Simulation summary

Q: What does r2SCAN give for the lanthanum 3d core state in monoclinic La₂SiO₅ (space group P2₁/c) (reference: fcc lanthanum, in space group 225)?
A: The initial-state core-level shift is -3.45 eV.